When Sn₂Li₆O₇ (C2/c, monoclinic) is calculated with r²SCAN, the unit cell volume (Z = 4) is 599.4 Å³.